Calculated properties

Ag4Cu5 [P-1] / GGA-PBEsol / unit cell volume: 124.3 Å³ / number of atoms in the cell: 9 / volume per atom: 13.81 Å³
MgCd4S2Se3 [R3m] / r²SCAN / unit cell volume (hexagonal axes): 806.5 Å³ / number of formula units Z: 3
BaPtP [P213] / r²SCAN / conventional cell volume: 283.7 Å³ / number of formula units Z: 4
FeCoNi2 [P4/mmm] / HSE06 / volume of the conventional unit cell: 45.39 Å³ / number of atoms in the cell: 4 / volume per atom: 11.35 Å³
CsTiSnCl6 [C2] / r²SCAN+U+rVV10 / unit cell volume: 577.1 Å³ / number of atoms in the cell: 18
Ti2BiO [Immm] / r²SCAN / cell volume: 294.6 Å³ / number of atoms in the cell: 16
TiTa4NbGe3 [R3] / MS1 / volume of the unit cell (hexagonal axes, Z = 3): 475.6 Å³ / volume per atom: 17.62 Å³
Pd3Sb [Cmcm] / GGA-PBEsol / cell volume V: 255.4 Å³ / number of formula units Z: 4
Zr2TaBeB5 [P3m1] / r²SCAN / conventional cell volume (9 atoms): 91.53 Å³
Gd4UN5 [I4/m] / r²SCAN / unit cell volume (Z = 2): 302.8 Å³
MgCd2Zn3Se6 [P31m] / PET-OMAD-S+D3(BJ) (machine-learned potential) / unit-cell volume (12 atoms): 288.4 Å³ / volume per atom: 24.03 Å³
Ti4Nb13 [I4/m] / r²SCAN / unit cell volume (Z = 2): 604.2 Å³